formula  space group  method  spin Hall conductivity σ_SH from the HSE06 hybrid functional [ħ/e S/cm]  HSE06 spin Hall conductivity with spin polarization parallel to the spin current [ħ/e S/cm]
Li3ScMo2Ir6  Immm, No. 71  HSE06, intrinsic part, bands filled at 300 K  273  197